{"formula": "ScIn5N6", "sg": "P-4m2", "xc": "PET-OMat-S (machine-learned potential)", "elastic stiffness c44 [GPa]": 71.98, "ν_VRH": 0.313, "longitudinal sound velocity vl (polycrystalline) [km s⁻¹]": 5.593, "polycrystalline transverse sound velocity [km s⁻¹]": 2.917, "θD from elastic constants [K]": 386.8}
{"formula": "Cl₅HgNp", "sg": "P1̄", "xc": "HSE", "computed minimum direct band gap [eV]": 2.75}
{"formula": "Bi3Te2Se", "sg": "P-3m1", "xc": "r2SCAN+rVV10", "formation enthalpy [eV per atom]": -0.28}
{"formula": "Cu₄KP₃", "sg": "R3̄m", "xc": "MACE-MPA-0 (machine-learned potential)", "remark": "without LO-TO splitting", "top zone-centre optical mode [1/cm]": 304}
{"formula": "CoCuTiW", "sg": "Pm", "xc": "r2SCAN+rVV10", "remark": "doubtful: it includes the strain energy of another functional's geometry", "formation enthalpy [eV per atom]": 0.05}
{"formula": "EuSr₂Te₃", "sg": "P3̄m1", "xc": "HSE", "computed energy band gap [eV]": 1.59}
{"formula": "Pd₄Sc₃Y", "sg": "P4/mmm", "xc": "r²SCAN", "product of resistivity and electron mean free path along the least favourable axis [×10⁻¹⁶ Ω m²]": 9.07}
{"formula": "CaCoF₆", "sg": "R3̄m", "xc": "r²SCAN", "maximum spin magnetic moment on a single atom [μ_B]": 3.464}
{"formula": "Cd₂HgMgTe₄", "sg": "R3m", "case": "(112̄0) facet, 4.6 Å thick layer", "xc": "HSE", "γ_surf [J/m²]": 0.19}
{"formula": "barium dititanate (BaTi₂O₅)", "sg": "Pnma", "case": "(001) facet, outermost layer O, subsurface Ba, from the bulk band edges", "xc": "HSE", "E_vac − E_VBM [eV]": 7.27}
{"formula": "BaCdPF", "sg": "P4/nmm", "xc": "r²SCAN", "ratio of bulk to shear moduli (K/G)": 1.81, "longitudinal acoustic velocity [km s⁻¹]": 4.07, "transverse sound velocity [km s⁻¹]": 2.30, "mean acoustic wave velocity [km s⁻¹]": 2.56, "Debye temperature (ΘD) [K]": 270, "κ_min [W/mK]": 0.61}
{"formula": "BiGa₂Sb", "sg": "P4̄m2", "xc": "DFT-LDA", "cell volume per atom [Å3/atom]": 29.0}